DFT results

crystal, space group, functional, largest atomic moment [μB], magnetisation [T], size of the spin polarisation at Fermi level [%], lead of parallel spins over the best other order [meV per magnetic atom]
As2GeMn3Ni3, P3m1, r²SCAN, 3.72, 1.00, 53, 38